Simulation summary

Q: What does PET-OMat-S (machine-learned potential) give for monoclinic Li2MoNa2O4 in C2/m?
A: The lowest optical phonon at the zone centre (negative if imaginary) is -224.4 cm⁻¹.